Crystal  Symmetry  Functional  Remark  Result
CaZn3O4  Amm2  DFT (LDA)  -  unit cell volume 209.6 Å³; number of atoms in the cell 16
β-LiErO2  -  DFT (r2SCAN)  -  unit cell volume (Z = 4) 199.2 Å³
NbRuAs  P63mc, no. 186  DFT (r2SCAN)  -  unit cell volume (Z = 2) 97.32 Å³
Cd8S6TeSe  Pm, no. 6  Stillinger-Weber (force field)  -  unit cell volume 419.5 Å³; number of formula units Z 1
CuMgV2O7  Cc, no. 9  r2SCAN+U  -  unit cell volume 590.0 Å³; number of formula units Z 4; volume per atom 13.41 Å³
HfSn2SiO8  Pmmm  DFT (PBEsol)  -  unit cell volume 269.5 Å³; number of formula units Z 2
Na2MnCl6  R-3, no. 148  DFT (r2SCAN)  -  unit cell volume (hexagonal axes, 27 atoms) 636.4 Å³; volume per atom 23.57 Å³
ordered Ga0.5Al0.5N  P3m1, no. 156  DFT (PBE)  -  unit cell volume (16 atoms) 179.1 Å³; volume per atom 11.19 Å³
MnV2O7  C2, no. 5  DFT (r2SCAN)  -  unit cell volume 247.8 Å³; number of formula units Z 2
Pb3BrCl5  C2/m, no. 12  r2SCAN+rVV10  -  unit cell volume 1208 Å³; number of atoms in the cell 36
TiTa  Pm-3m, no. 221  PET-OMAD-S (machine-learned potential)  -  unit cell volume 33.73 Å³; number of atoms in the cell 2; volume per atom 16.86 Å³
Na3LiH4Te4  P1  DFT (r2SCAN)  doubtful  unit cell volume 346.5 Å³; number of formula units Z 1
CdSnF4  Aem2, no. 39  r2SCAN+rVV10  -  unit cell volume (24 atoms) 344.9 Å³
CrRu2MoN4  P3m1, no. 156  DFT (r2SCAN)  -  unit cell volume (8 atoms) 76.45 Å³; volume per atom 9.557 Å³
RhAgCu2  Pmm2, no. 25  DFT (PBEsol)  -  unit cell volume 53.58 Å³; number of atoms in the cell 4
ordered Hf0.5Zr0.5V5  C2/m, no. 12  DFT (r2SCAN)  -  unit cell volume 355.1 Å³; number of atoms in the cell 24; volume per atom 14.80 Å³
Y3Tl5  Cmcm, no. 63  DFT (r2SCAN)  -  unit cell volume 853.4 Å³; number of atoms in the cell 32; volume per atom 26.67 Å³
BiHfNbO6  P42nm, no. 102  DFT (r2SCAN)  -  unit cell volume (18 atoms) 242.8 Å³; volume per atom 13.49 Å³
CuSc2ZrO  P4/mmm  DFT (LDA)  -  unit cell volume 77.33 Å³; number of formula units Z 1
CeCo3B2  P6/mmm, no. 191  BEEF-vdW  -  unit cell volume (Z = 1) 67.14 Å³
InAlO3  C2/m  PW91  -  unit cell volume (Z = 4) 227.2 Å³
Zn3In2O6  R3m, no. 160  DFT (PBEsol)  -  unit cell volume (hexagonal axes) 419.2 Å³; number of formula units Z 3
AlB2N2P  Cm  r2SCAN+rVV10  -  unit cell volume (12 atoms) 160.0 Å³; volume per atom 13.33 Å³
YMo4Cu3O12  Im-3, no. 204  hybrid DFT (HSE06)  -  unit cell volume (Z = 2) 428.2 Å³
ordered Hf0.25Zr0.75S1.5Se0.5  R-3m, no. 166  DFT (PBEsol)  -  unit cell volume (hexagonal axes) 833.2 Å³; number of atoms in the cell 36
U2IrC2  I4/mmm, no. 139  DFT (r2SCAN)  -  unit cell volume (10 atoms) 152.8 Å³
TiPt8  I4/mmm, no. 139  SevenNet-0 (machine-learned potential)  -  unit cell volume (Z = 2) 279.8 Å³
Se  R-3m  rVV10  -  unit cell volume (hexagonal axes, 6 atoms) 160.8 Å³
PrPt5  P6/mmm, no. 191  MACE-MPA-0 (machine-learned potential)  -  unit cell volume 113.6 Å³; number of formula units Z 1
Ce5Hf2O12  C2/m, no. 12  r2SCAN+U  -  unit cell volume (38 atoms) 577.2 Å³
Ca3CdSn3  C2/m  DFT (r2SCAN)  -  unit cell volume 809.2 Å³; number of atoms in the cell 28
LiSr2NS  P4/mmm, no. 123  TPSS  -  unit cell volume (5 atoms) 104.4 Å³; volume per atom 20.88 Å³